{"compound": "Na₃B₂₀", "space_group": "Cmmm", "method": "r²SCAN", "phonon entropy at 50 K [J/(mol K)]": 7, "phonon entropy at 100 K [J/(mol K)]": 41, "phonon entropy at 200 K [J/(mol K)]": 136, "phonon entropy at 298 K [J/(mol K)]": 237, "phonon entropy at 600 K [J/(mol K)]": 513, "phonon entropy at 1000 K [J/(mol K)]": 770}
{"compound": "Cd₂Ba₂O₂TeSe", "space_group": "P3m1", "method": "r²SCAN+rVV10", "Cv(50 K) [J/(mol K)]": 81.6, "Cv(100 K) [J/(mol K)]": 134.4, "Cv(200 K) [J/(mol K)]": 173.6, "Cv(298 K) [J/(mol K)]": 186.4, "Cv(600 K) [J/(mol K)]": 196.0, "Cv(1000 K) [J/(mol K)]": 198.4}
{"compound": "MnPdGe", "space_group": "P-62m", "method": "r²SCAN", "energy above the hull (EAH) [meV per atom]": 0.0, "cohesive energy per atom [eV/atom]": 4.14, "total DOS at the Fermi energy [per eV per atom]": 0.41, "bare Sommerfeld coefficient [mJ/(mol K²)]": 2.94, "crystallographic density Dx [g/cm^3]": 8.42}
{"compound": "Ir₅La", "space_group": "P6/mmm", "method": "r²SCAN", "energy above the hull (EAH) [meV per atom]": 81, "cohesive energy per atom [eV/atom]": 6.90, "total DOS at the Fermi energy [per eV per atom]": 1.24, "bare Sommerfeld coefficient [mJ/(mol K²)]": 17.58, "crystallographic density Dx [g/cm^3]": 17.11, "formation energy E_f calculated with spin–orbit coupling (SOC) [eV/atom]": -0.333}
{"compound": "CoCu₃", "space_group": "Pm-3m", "method": "PBEsol+DMFT", "electronic specific heat coefficient [mJ/(mol K²)]": 11.348}
{"compound": "BiSc₂Te", "space_group": "Pbcm", "method": "r²SCAN+rVV10", "energy above the hull (EAH) [meV per atom]": 0.0, "cohesive energy per atom [eV/atom]": 4.50, "total DOS at the Fermi energy [per eV per atom]": 0.49, "bare Sommerfeld coefficient [mJ/(mol K²)]": 4.64, "crystallographic density Dx [g/cm^3]": 6.71, "formation energy E_f calculated with spin–orbit coupling (SOC) [eV/atom]": -1.112}
{"compound": "CdKSb", "space_group": "P4/nmm", "method": "PET-OMAD-S (machine-learned potential)", "S at 298.15 K [J/(mol K)]": 141.51}
{"compound": "GaIr₃La₆", "space_group": "P2₁/m", "method": "r²SCAN", "energy above the hull (EAH) [meV per atom]": 25, "cohesive energy per atom [eV/atom]": 5.48, "total DOS at the Fermi energy [per eV per atom]": 0.60, "bare Sommerfeld coefficient [mJ/(mol K²)]": 14.1, "crystallographic density Dx [g/cm^3]": 8.20, "formation energy E_f calculated with spin–orbit coupling (SOC) [eV/atom]": -0.672}
{"compound": "VTaCSe₂", "space_group": "P3m1", "method": "PBEsol+DMFT", "electronic specific heat coefficient [mJ/(mol K²)]": 2.735}
{"compound": "SnNiPt₃Ag₃", "space_group": "Amm2", "method": "PBEsol+DMFT", "electronic specific heat coefficient [mJ/(mol K²)]": 14.672}
{"compound": "Sc6OsSb2", "space_group": "P-62m", "system": "element: Os", "method": "r²SCAN, harmonic, at constant volume", "CV(298 K) from r2SCAN harmonic phonons [J/(mol K)]": 213.3}
{"compound": "BiLiFr₂Br₆", "space_group": "Fm-3m", "method": "r²SCAN+rVV10", "phonon entropy at 50 K [J/(mol K)]": 141, "phonon entropy at 100 K [J/(mol K)]": 273, "phonon entropy at 200 K [J/(mol K)]": 432, "phonon entropy at 298 K [J/(mol K)]": 528, "phonon entropy at 600 K [J/(mol K)]": 701, "phonon entropy at 1000 K [J/(mol K)]": 828}
{"compound": "PdMn7", "space_group": "Fm-3m", "system": "-1% biaxial strain in the (001) plane", "method": "PBEsol+DMFT", "electronic specific heat coefficient [mJ/(mol K²)]": 81.44}
{"compound": "Sr2La3Si7", "space_group": "P-62m", "method": "r²SCAN", "energy above the hull (EAH) [meV per atom]": 28, "cohesive energy per atom [eV/atom]": 4.66, "total DOS at the Fermi energy [per eV per atom]": 0.37, "bare Sommerfeld coefficient [mJ/(mol K²)]": 10.4, "crystallographic density Dx [g/cm^3]": 4.37}
{"compound": "IrAgNiCo", "space_group": "Pmm2", "system": "-0.5% uniaxial strain along [010]", "method": "PBEsol+DMFT", "electronic specific heat coefficient [mJ/(mol K²)]": 60.92}
{"compound": "In₂CoY", "space_group": "P2/m", "system": "double counting: fixed, bands: r2scan, kelvin: 600", "method": "r²SCAN+DMFT at 600 K with a fixed double counting", "percentage of magnetic-ion-derived states at the poorer edge of the DMFT gap Eg, reported as 0 if Eg is zero or set by a wide band [%]": 0.00, "electronic heat capacity coefficient by DMFT [mJ/(mol K²)]": 21.2}
{"compound": "NiTh₂C", "space_group": "Cmcm", "method": "r²SCAN, harmonic", "upper edge divided by lower edge of the lowest-frequency gap in the r2SCAN phonon spectrum (set to 1 without a gap)": 1.43, "E_ZPE (r2SCAN) [meV per atom]": 29.3, "r2SCAN vibrational entropy at 298 K [J/(mol K)]": 149.6}
{"compound": "AlCr₂", "space_group": "I4/mcm", "method": "PBEsol+DMFT", "electronic specific heat coefficient [mJ/(mol K²)]": 12.624}
{"compound": "SnIr₄Sr₂Ge₃", "space_group": "P-4m2", "method": "r²SCAN", "energy above the hull (EAH) [meV per atom]": 58, "cohesive energy per atom [eV/atom]": 5.31, "total DOS at the Fermi energy [per eV per atom]": 0.42, "bare Sommerfeld coefficient [mJ/(mol K²)]": 9.9, "crystallographic density Dx [g/cm^3]": 10.88, "formation energy E_f calculated with spin–orbit coupling (SOC) [eV/atom]": -0.594}
{"compound": "Pt₅Ni", "space_group": "P4/mmm", "method": "PBEsol+DMFT", "electronic specific heat coefficient [mJ/(mol K²)]": 31.122}
{"compound": "AuCu₉Pt₂", "space_group": "P4/mmm", "method": "r²SCAN", "energy above the hull (EAH) [meV per atom]": 0.0, "cohesive energy per atom [eV/atom]": 4.28, "total DOS at the Fermi energy [per eV per atom]": 0.26, "bare Sommerfeld coefficient [mJ/(mol K²)]": 7.4, "crystallographic density Dx [g/cm^3]": 12.67, "formation energy E_f calculated with spin–orbit coupling (SOC) [eV/atom]": -0.124}
{"compound": "In₄Mg₅", "space_group": "I4/mmm", "method": "r²SCAN", "energy above the hull (EAH) [meV per atom]": 41, "cohesive energy per atom [eV/atom]": 2.11, "total DOS at the Fermi energy [per eV per atom]": 0.41, "bare Sommerfeld coefficient [mJ/(mol K²)]": 8.82, "crystallographic density Dx [g/cm^3]": 4.64}
{"compound": "Mg₂TeSe", "space_group": "I-42d", "method": "r²SCAN+rVV10", "equilibrium volume at room temperature [Å3/atom]": 29.68, "density ρ at room temperature [g/cm^3]": 3.57, "static bulk modulus B0 [GPa]": 44, "0 K bulk modulus [GPa]": 44, "300 K bulk modulus [GPa]": 43, "isobaric heat capacity at room temperature [J/(mol K)]": 93.2}
{"compound": "Pd₂ZrSr", "space_group": "P4/mmm", "method": "PBEsol+DMFT", "electronic specific heat coefficient [mJ/(mol K²)]": 5.844}